Computed values

compound, space group, theory, result
CsPb2F5, I4/mcm, DFT (PBE), conventional cell volume 700.5 Å³; number of formula units Z 4
tetragonal Al3Mo2, I4/mmm, PET-MAD-S 1.6 (machine-learned potential), conventional cell volume (10 atoms) 153.8 Å³
monoclinic V2NiO6, C2/c, r²SCAN+U, conventional cell volume 472.0 Å³; number of atoms in the cell 36; volume per atom 13.11 Å³
CdHgPb3Se5, Imm2, PET-MAD-S 1.6 (machine-learned potential), conventional cell volume (20 atoms) 706.6 Å³
trigonal NiCo2TiSi5, P3m1, r2SCAN meta-GGA, conventional cell volume (9 atoms) 118.7 Å³
trigonal Na2Ba6Nb2O17P2, P-3m1, r2SCAN meta-GGA, conventional cell volume (Z = 1) 427.8 Å³; volume per atom 14.75 Å³
L12 SnPt3, Pm-3m, HSE06 hybrid DFT, conventional cell volume (Z = 1) 64.70 Å³; volume per atom 16.17 Å³
Ba2LuAsO6, Fm-3m, DFT-LDA, conventional cell volume (40 atoms) 521.7 Å³
Bi2TaO5F, Cm, HSE06 hybrid DFT, conventional cell volume 251.1 Å³; number of atoms in the cell 18; volume per atom 13.95 Å³
Hf3Se, Cmcm, PET-OMat-S (machine-learned potential), conventional cell volume 323.6 Å³; number of atoms in the cell 16
cubic RhMnZrGe, F-43m, SevenNet-l3i5 (machine-learned potential), conventional cell volume 239.4 Å³; number of atoms in the cell 16
orthorhombic Ga4InSb3Te3, Pmm2, PET-OMat-S (machine-learned potential), conventional cell volume 366.5 Å³; number of formula units Z 1
SrRh4P3, P4/mmm, r2SCAN meta-GGA, conventional cell volume (Z = 1) 133.2 Å³
orthorhombic Y2La2O4TeSe, Amm2, DFT (PBEsol), conventional cell volume (20 atoms) 387.6 Å³
trigonal AlSc2BiTe5, P3m1, r²SCAN+rVV10, conventional cell volume 847.0 Å³; number of formula units Z 3; volume per atom 31.37 Å³
tetragonal AlAu2Zn, P4/mmm, MACE-MPA-0 (machine-learned potential), conventional cell volume (Z = 1) 65.31 Å³
monoclinic Mn2YKTe4, Cm, r2SCAN meta-GGA, conventional cell volume 519.5 Å³; number of atoms in the cell 16; volume per atom 32.47 Å³
orthorhombic PtNa2P, Cmcm, r²SCAN+rVV10, conventional cell volume 316.3 Å³; number of formula units Z 4; volume per atom 19.77 Å³
orthorhombic Cu6P2S, Immm, r2SCAN meta-GGA, conventional cell volume (Z = 2) 248.0 Å³
trigonal IrSrBaK, P3m1, r2SCAN meta-GGA, conventional cell volume (Z = 1) 192.3 Å³; volume per atom 48.08 Å³
orthorhombic AuAg5Hf6, Cmm2, r2SCAN meta-GGA, conventional cell volume 463.2 Å³; number of formula units Z 2
LaZn2GaAl, Imm2, r2SCAN meta-GGA, conventional cell volume (Z = 2) 196.3 Å³
tetragonal ordered Ge0.6Sn0.4Se0.2Te0.8, I4mm, r²SCAN+SOC, conventional cell volume 578.4 Å³; number of atoms in the cell 20
trigonal Co2Mn, P-3m1, r2SCAN meta-GGA, conventional cell volume (3 atoms) 35.52 Å³; volume per atom 11.84 Å³